With PBEsol, we obtain for Mg₃Rh₂Cu in P4/mmm, no. 123 a unit cell volume (Z = 1) of 88.43 Å³.
With PBEsol, we obtain for BaAg₂SiTeS₂Se in P1, no. 1 a volume of the unit cell (Z = 1) of 198.8 Å³.
With rVV10, we obtain for C₆H₈Al₂O₄ in P-1, no. 2 a unit cell volume (Z = 1) of 196.3 Å³.
With PET-OMAD-S+D3(BJ) (machine-learned potential), we obtain for Ba₃Lu₄O₉ in R32, no. 155 a conventional cell volume (hexagonal axes) of 743.5 Å³ and a number of atoms in the cell of 48.
With optB86b-vdW, we obtain for Zr4SiGe in I422 a volume of the conventional unit cell of 233.6 Å³ and a number of formula units Z of 2.
With r2SCAN, we obtain for NaLi₂MoO₃F₃ in R3, no. 146 a cell volume V (hexagonal axes) of 331.5 Å³ and a number of formula units Z of 3.
With r2SCAN, we obtain for Mo₄WRu₃ in P4/mmm, no. 123 a unit cell volume (Z = 1) of 120.6 Å³.
Calculations on Ti₃Zn₄Al₅ in Pmmm, no. 47 with PBEsol yield a volume of the unit cell of 177.1 Å³ and a number of atoms in the cell of 12.
Calculations on VW3 in P4/mmm with HSE12 yield a cell volume V (4 atoms) of 60.34 Å³.
With PET-OMat-S (machine-learned potential), we obtain for NiCuAl2 in P4/mmm a volume of the conventional unit cell of 50.31 Å³ and a number of formula units Z of 1.
With PET-MAD-S 1.6 (machine-learned potential), we obtain for NaCaLaF₆ in P3, no. 143 a unit cell volume (9 atoms) of 118.8 Å³ and a volume per atom of 13.20 Å³.
Calculations on FeTaF₆ in Fm-3m, no. 225 with r2SCAN+rVV10 yield a conventional cell volume of 513.1 Å³, a number of atoms in the cell of 32 and a volume per atom of 16.03 Å³.